First-principles data

compound; symmetry; case; functional; remark; result
spinel MgTi2O4; -; +2% biaxial strain in the (110) plane; GFN1-xTB (tight binding); -; "DOS near EF (about ±0.4 eV) 1.148 states/eV per atom; energy relative to the unstrained structure 4.572 meV per atom; direction-averaged in-plane stress σip (positive for tension) 3.677 GPa"
Na2SrPbCl6 (sodium strontium lead chloride); R3, rhombohedral; -; r²SCAN shifted to the HSE06 gap + SOC; -; "static index of refraction (electronic only) 1.76; electronic contribution to the dielectric constant 3.10; refractive index n (λ = 589 nm) 1.80; double refraction at long wavelengths 0.022; 589 nm birefringence 0.025; reciprocal dispersive power 25"
RhSbSe4; C2/m, monoclinic; isolated sheet, 1 layer; HSE06+D3; -; energy of cleavage 0.27 J m-2
Mg-Zr-Au-Zn compound MgZrAu2Zn2; P-3m1, trigonal; -; r²SCAN; metallic, and in good metals electrons carry most of the heat; "bulk-to-shear modulus ratio 2.48; longitudinal sound velocity vL 3.92 km s⁻¹; transverse acoustic velocity 2.01 km s⁻¹; average speed of sound 2.25 km s⁻¹; T_Debye 257 K; lower limit of lattice thermal conductivity 0.65 W/(m·K)"